{"compound": "PtAs", "space_group": "P-3m1", "method": "r2SCAN", "shear modulus μ [GPa]": 33.4, "E [GPa]": 92.5, "Poisson's ratio ν": 0.38, "crystallographic density D_x [g/cc]": 11.6, "B [GPa]": 131, "universal anisotropy index A^U": 1.3}
{"compound": "Ti2TaSe6", "space_group": "C2/m", "method": "r2SCAN+D3(BJ)", "mean atomic volume [Å³ per atom]": 22.5}
{"compound": "AuPtAgO4", "space_group": "P2/m", "method": "r2SCAN", "bulk modulus K [GPa]": 47}
{"compound": "P63/mmc Be(0001) on Fm-3m Cu(111)", "method": "r2SCAN+rVV10", "ideal work of separation (W_sep) [J m-2]": 3.52, "smallest cross-interface atomic separation [Å]": 2.12, "contact potential difference Φ(film) − Φ(substrate) [eV]": 0.523}
{"compound": "CsSiH2", "space_group": "C2", "method": "r2SCAN", "mean atomic volume [Å³ per atom]": 27.6}
{"compound": "CuAu-I-type GaSb0.5As0.5", "system": "hydrogen at an interstitial site (H_i)", "method": "r2SCAN+rVV10 with HSE06 band edges", "charge-state transition level (1+/1−) referenced to the VBM [eV]": 0.47, "charge-state transition level (1+/1−) under the CBM [eV]": 0.20}
{"compound": "AgBS2", "space_group": "R3c", "system": "silver-site vacancy (V_Ag), under the most favorable growth conditions for the defect", "method": "r2SCAN with HSE06 band edges", "remark": "further charges may be stable", "formation energy for E_F in the middle of the band gap [eV]": -0.02}
{"compound": "Cu7ZnSi2", "space_group": "I4/mmm", "method": "r2SCAN", "mean atoms-in-molecules (AIM) charge on Cu [e]": -0.06, "mean atoms-in-molecules (AIM) charge on Zn [e]": 0.20, "mean atoms-in-molecules (AIM) charge on Si [e]": 0.11}
{"compound": "ordered In0.125Ga0.875As", "space_group": "F-43m", "system": "300 K", "method": "r2SCAN", "median heat-carrier MFP [nm]": 260, "median phonon group velocity (heat-carrying modes) [km s⁻¹]": 2.4, "median phonon lifetime (heat-carrying modes) [ps]": 85}
{"compound": "Sn2TaSe4Te2", "space_group": "C2/m", "method": "rVV10", "cell length a [Å]": 14.04, "lattice parameter b [Å]": 3.820, "unit-cell edge length c [Å]": 9.635, "crystallographic density D_x [g/cc]": 6.442, "⟨d_NN⟩ [Å]": 2.727, "lattice angle β of the conventional cell [deg]": 99.28}
{"compound": "Al11IrLa", "space_group": "C2/m", "method": "r2SCAN", "width of the photon-energy range with hyperbolic dispersion [eV]": 0.00, "mean interband ε″ (800–2500 nm)": 77}
{"compound": "TiFeCoAl", "space_group": "F-43m", "method": "r2SCAN", "vibrational Helmholtz free energy at 50 K [meV atom⁻¹]": 52, "vibrational Helmholtz free energy at 100 K [meV atom⁻¹]": 51, "vibrational Helmholtz free energy at 200 K [meV atom⁻¹]": 43, "vibrational Helmholtz free energy at 298 K [meV atom⁻¹]": 26, "vibrational Helmholtz free energy at 600 K [meV atom⁻¹]": -66, "vibrational Helmholtz free energy at 1000 K [meV atom⁻¹]": -245}